First-principles data

At the r²SCAN level, PrZn2Ga2 [No. 139] shows a Fermi velocity of 9.05 10⁵ m/s, an a-axis plasma energy ħω_p of 5.39 eV, a b-axis plasma energy ħω_p of 5.39 eV and an ω_p,c of 5.09 eV.